Computed values

potassium dimesoperiodate (P6_3/mmc) / r2SCAN with spin–orbit coupling / r2SCAN band gap with spin-orbit coupling 2.84 eV
C14H40Si6 (P-1) / r2SCAN with spin–orbit coupling / r2SCAN band gap with spin-orbit coupling 5.29 eV
K2Na2CeO4 (C2/m) / r2SCAN with spin–orbit coupling / r2SCAN band gap with spin-orbit coupling 2.52 eV
C10H24Cl2GeP2 (C2/c) / r2SCAN with spin–orbit coupling / r2SCAN band gap with spin-orbit coupling 4.16 eV
BiAlO3 (R-3c) / r2SCAN with spin–orbit coupling / r2SCAN band gap with spin-orbit coupling 2.45 eV
SrYb(OH)2Br2 (P3m1) / r2SCAN with spin–orbit coupling / r2SCAN band gap with spin-orbit coupling 0.00 eV
MgSn2Te4 (C2/m) / r2SCAN with spin–orbit coupling / r2SCAN band gap with spin-orbit coupling 0.06 eV
Sr5CaTe6 (C2/m) / r2SCAN with spin–orbit coupling / r2SCAN band gap with spin-orbit coupling 1.82 eV
C8H7NS (P21) / r2SCAN with spin–orbit coupling / r2SCAN band gap with spin-orbit coupling 3.65 eV
Rb3CoO4 (Imm2) / r2SCAN with spin–orbit coupling / r2SCAN band gap with spin-orbit coupling 1.21 eV
InSb(P2O7)2 (Pna2_1) / r2SCAN with spin–orbit coupling / r2SCAN band gap with spin-orbit coupling 4.15 eV
PbZrO3 (Amm2) / r2SCAN with spin–orbit coupling / r2SCAN band gap with spin-orbit coupling 2.84 eV
RbLiZrBr6 (P-31c) / r2SCAN with spin–orbit coupling / r2SCAN band gap with spin-orbit coupling 3.19 eV
K2AgF3 (Immm) / r2SCAN with spin–orbit coupling / r2SCAN band gap with spin-orbit coupling 2.64 eV
Y2AtBr2 (C2/m) / r2SCAN with spin–orbit coupling / r2SCAN band gap with spin-orbit coupling 0.72 eV
wurtzite-stannite Ag2ZnGeS4 / r2SCAN with spin–orbit coupling / r2SCAN band gap with spin-orbit coupling 1.20 eV [measured: Ag2ZnGeS4 (phase not stated): band gap 2.5 eV (powder)]